Calculated properties

At the r2SCAN+D4 level, P4O9 [R-3m] shows a unit cell volume (hexagonal axes, 78 atoms) of 1016 Å³.

According to r2SCAN+D3(BJ), IrTe2 [P-3m1] has a unit cell volume (3 atoms) of 72.65 Å³ and a volume per atom of 24.22 Å³.

According to r2SCAN meta-GGA, K4NaAlS4 [I222] has a unit cell volume of 560.0 Å³ and a number of atoms in the cell of 20.

According to r2SCAN meta-GGA, TlV3O9 [C2/c] has a unit cell volume (Z = 4) of 902.2 Å³.